Simulation summary

| Compound | Symmetry | Theory | Result |
|---|---|---|---|
| InNbF6 | Fm-3m, no. 225 | vdW-DF | unit-cell volume 823.8 Å³; number of atoms in the cell 32 |
| Na2PuHfS4 | P2/m, no. 10 | r²SCAN | unit-cell volume 172.7 Å³; number of formula units Z 1; volume per atom 21.59 Å³ |
| Sc6SnTe4S | C2/m, no. 12 | LDA | unit-cell volume 540.8 Å³; number of formula units Z 2 |
| KNaZn2Sb2 | P-3m1, no. 164 | r²SCAN | unit-cell volume (6 atoms) 170.3 Å³ |